r2SCAN with HSE06 band edges gives Tm on Mg's site in MgSiAsP (space group I212121) (in the growth that favours it most) an E_f(q = +1, EF = E_VBM) of 0.65 eV, an E_f(q = 0, EF = E_VBM) of 2.50 eV and an E_f(q = -1, EF = E_VBM) of 4.75 eV.
r2SCAN+rVV10 with HSE06 band edges predicts that an Er dopant on a Sb site in orthorhombic Sb2Se3 (site 4c at 0.03 0.25 0.17, in the growth that favours it most) has an E_f(q = +2, EF = E_VBM) of -0.14 eV, an E_f(q = +1, EF = E_VBM) of 0.38 eV, an E_f(q = 0, EF = E_VBM) of 0.35 eV, an E_f(q = -1, EF = E_VBM) of 1.95 eV and an E_f(q = -2, EF = E_VBM) of 2.85 eV.
r2SCAN+rVV10 with HSE06 band edges predicts that Te on Cd's site in HgCdTe2 (space group Pmn21) (in the growth that favours it most) has an E_f(q = +2, EF = E_VBM) of 1.04 eV, an E_f(q = +1, EF = E_VBM) of 1.11 eV, an E_f(q = 0, EF = E_VBM) of 1.27 eV, an E_f(q = -1, EF = E_VBM) of 2.36 eV and an E_f(q = -2, EF = E_VBM) of 2.93 eV.
r2SCAN with HSE06 band edges predicts that an interstitial H atom in Zn2Si2As3P (space group C2) (in the growth that favours it most) has an E_f(q = +1, EF = E_VBM) of 0.96 eV and an E_f(q = -1, EF = E_VBM) of 2.84 eV.
r2SCAN+rVV10 with HSE06 band edges predicts that Bi vacancy in RbBi5Te8 (space group C2/m) (site 4i at 0.2 0 0.85, in the growth that favours it most) (remark: further charges may be stable) has an E_f(q = +3, EF = E_VBM) of 0.33 eV, an E_f(q = +2, EF = E_VBM) of 0.56 eV, an E_f(q = +1, EF = E_VBM) of 0.63 eV, an E_f(q = 0, EF = E_VBM) of 1.39 eV, an E_f(q = -1, EF = E_VBM) of 1.52 eV and an E_f(q = -3, EF = E_VBM) of 2.50 eV.
r2SCAN with HSE06 band edges predicts that a C dopant on an O site in baddeleyite-type TiO2 (space group P21/c) (site 4e at 0.05 0.74 0.54, in the growth that favours it most) has an E_f(q = +4, EF = E_VBM) of -4.83 eV, an E_f(q = +3, EF = E_VBM) of -2.46 eV, an E_f(q = +1, EF = E_VBM) of 2.50 eV, an E_f(q = 0, EF = E_VBM) of 4.87 eV, an E_f(q = -1, EF = E_VBM) of 7.57 eV and an E_f(q = -2, EF = E_VBM) of 9.72 eV.
r2SCAN+rVV10 with HSE06 band edges gives a native Sn interstitial in Sn(IO3)4 (space group P-1) (in equilibrium with the phases into which the crystal would decompose) (remark: further charges may be stable) an E_f(q = +4, EF = E_VBM) of -2.69 eV, an E_f(q = +1, EF = E_VBM) of 4.19 eV and an E_f(q = 0, EF = E_VBM) of 5.51 eV.
r2SCAN+rVV10 with HSE06 band edges gives a F dopant on an O site in C9H5CrNO4 (space group P21/c) (site 4e at 0.45 0.62 0.05, in equilibrium with the phases into which the crystal would decompose) (remark: further charges may be stable) an E_f(q = 0, EF = E_VBM) of 1.62 eV and an E_f(q = -1, EF = E_VBM) of 3.51 eV.
r2SCAN+rVV10 with HSE06 band edges predicts that a P dopant on a Se site in gallium selenide GaSe2 (space group P1) (site 1a at 0.5 0.89 0.24, in the growth that favours it most) has an E_f(q = 0, EF = E_VBM) of 1.50 eV and an E_f(q = -1, EF = E_VBM) of 1.64 eV.
r2SCAN with HSE06 band edges gives Mg on La's site in La3AlO6 (space group Cmc21) (site 8b at 0.19 0.39 0.04, in the growth that favours it most) (remark: further charges may be stable) an E_f(q = +1, EF = E_VBM) of 0.89 eV, an E_f(q = 0, EF = E_VBM) of 2.42 eV and an E_f(q = -1, EF = E_VBM) of 3.59 eV.
r2SCAN with HSE06 band edges gives a Pr dopant on a Sr site in Sr2Zn2O2SeS (space group P3m1) (site 1a at 0 0 0, in the growth that favours it most) an E_f(q = +1, EF = E_VBM) of -1.71 eV, an E_f(q = 0, EF = E_VBM) of 1.35 eV and an E_f(q = -1, EF = E_VBM) of 5.19 eV.
r2SCAN with HSE06 band edges gives an interstitial H atom in pabstite (BaSnSi3O9) (in the growth that favours it most) (remark: further charges may be stable) an E_f(q = +1, EF = E_VBM) of -1.91 eV and an E_f(q = -1, EF = E_VBM) of 6.56 eV.
r2SCAN with HSE06 band edges predicts that an In-site vacancy in delafossite CuInO2 (in the growth that favours it most) (remark: further charges may be stable) has an E_f(q = -2, EF = E_VBM) of 5.79 eV and an E_f(q = -3, EF = E_VBM) of 7.09 eV.
r2SCAN+rVV10 with HSE06 band edges gives a Sn-site vacancy in Ba3SnTeS4 (space group Cmcm) (in the growth that favours it most) (remark: further charges may be stable) an E_f(q = +2, EF = E_VBM) of 0.35 eV, an E_f(q = +1, EF = E_VBM) of 1.36 eV, an E_f(q = 0, EF = E_VBM) of 1.92 eV, an E_f(q = -2, EF = E_VBM) of 4.80 eV and an E_f(q = -4, EF = E_VBM) of 8.19 eV.
r2SCAN+rVV10 with HSE06 band edges predicts that a Pr dopant on a Cd site in magnesium cadmium zinc selenide MgCd2ZnSe4 (space group I-4) (site 2c at 0 0.5 0.25, in the growth that favours it most) (remark: further charges may be stable) has an E_f(q = +1, EF = E_VBM) of -0.26 eV and an E_f(q = 0, EF = E_VBM) of 1.94 eV.
r2SCAN+rVV10 with HSE06 band edges gives a Sc-site vacancy in ScSb3Te6 (space group R-3m) (in the growth that favours it most) an E_f(q = +3, EF = E_VBM) of 0.93 eV, an E_f(q = +2, EF = E_VBM) of 0.78 eV, an E_f(q = +1, EF = E_VBM) of 0.71 eV, an E_f(q = 0, EF = E_VBM) of 1.36 eV and an E_f(q = -3, EF = E_VBM) of 1.61 eV.